When tetragonal Ta₂NbRu (P4/mmm) is calculated with r2SCAN, the density of states at the Fermi energy is 0.40 per eV per atom. We ran r2SCAN on Ti2P (P-62m) and found that its density of states at the Fermi energy is 0.90 per eV per atom. We ran r2SCAN on hexagonal AcIrZn (P6₃/mmc) and found that its density of states at the Fermi energy is 0.56 per eV per atom. When Cu3Si (P63/mmc) is calculated with r2SCAN, the density of states at the Fermi energy is 0.25 per eV per atom. When orthorhombic YAgZn₂ (Cmcm) is calculated with r2SCAN, the density of states at the Fermi energy is 0.66 per eV per atom. We ran r2SCAN on tetragonal Ru₂Pt (I4/mmm) and found that its density of states at the Fermi energy is 0.81 per eV per atom. When monoclinic ordered Ta₂.₅Nb₂.₅Ir (C2/m) is calculated with r2SCAN, the density of states at the Fermi energy is 0.50 per eV per atom. When rhombohedral Sc₃HfRh₄ (R3̄m) is calculated with r2SCAN, the density of states at the Fermi energy is 0.59 per eV per atom. We ran r2SCAN on hexagonal Zr₃Rh₂Sn₃ (P6̄2m) and found that its density of states at the Fermi energy is 0.58 per eV per atom. We ran r2SCAN on orthorhombic LiNb₂O₄ (Pnnm) and found that its density of states at the Fermi energy is 0.46 per eV per atom. When hexagonal Mg₁₅In (P6̄m2) is calculated with r2SCAN, the density of states at the Fermi energy is 0.36 per eV per atom. When Rh5ZnB2 (Immm) is calculated with r2SCAN, the density of states at the Fermi energy is 0.68 per eV per atom. We ran r2SCAN on orthorhombic Sc₄Mg₂Zr (Cmmm) and found that its density of states at the Fermi energy is 0.94 per eV per atom. We ran r2SCAN+U on cubic SrCo₃Pd₄O₁₂ (Im3̄) and found that its density of states at the Fermi energy is 0.35 per eV per atom. We ran r2SCAN on monoclinic Ba₂Ru₃B₅ (C2) and found that its density of states at the Fermi energy is 0.32 per eV per atom. We ran r2SCAN on tetragonal Au₂Zn₂Sn (P4/mbm) and found that its density of states at the Fermi energy is 0.35 per eV per atom. When tetragonal Ca₂Pd₄CuAs₃ (P4̄m2) is calculated with r2SCAN, the density of states at the Fermi energy is 0.47 per eV per atom. We ran r2SCAN on triclinic IrPdPt₃ (P1̄) and found that its density of states at the Fermi energy is 1.52 per eV per atom. When Au6ZnSb (P4/mmm) is calculated with r2SCAN, the density of states at the Fermi energy is 0.33 per eV per atom. We ran r2SCAN on tetragonal Ca₄SiSb (P4/mmm) and found that its density of states at the Fermi energy is 0.44 per eV per atom. When tetragonal RhPt (I4₁/amd) is calculated with r2SCAN, the density of states at the Fermi energy is 1.57 per eV per atom. We ran r2SCAN on monoclinic BaCu₆Te₆S (P2) and found that its density of states at the Fermi energy is 0.032 per eV per atom. When C (R-3m) is calculated with r2SCAN+rVV10, the density of states at the Fermi energy is 0.011 per eV per atom. We ran r2SCAN on cubic DyZn (Pm3̄m) and found that its density of states at the Fermi energy is 1.06 per eV per atom. When monoclinic Sr₂SbO₂Se₂ (C2/m) is calculated with r2SCAN, the density of states at the Fermi energy is 0.28 per eV per atom. When tetragonal VRuBi (P4/nmm) is calculated with r2SCAN+rVV10, the density of states at the Fermi energy is 0.58 per eV per atom. When Ba8In2Si (C2/m) is calculated with r2SCAN, the density of states at the Fermi energy is 0.36 per eV per atom. When GdRhSi3 (I4mm) is calculated with r2SCAN, the density of states at the Fermi energy is 0.31 per eV per atom. When tetragonal FePd₁₂Sn₃ (P4/mmm) is calculated with r2SCAN, the density of states at the Fermi energy is 0.42 per eV per atom. We ran r2SCAN on hexagonal MgZrAu (P6̄2m) and found that its density of states at the Fermi energy is 0.87 per eV per atom. When Ni2RuPt3 (Cmmm) is calculated with r2SCAN, the density of states at the Fermi energy is 1.07 per eV per atom. When CaMgAu2Sb2 (Pm) is calculated with r2SCAN, the density of states at the Fermi energy is 0.054 per eV per atom.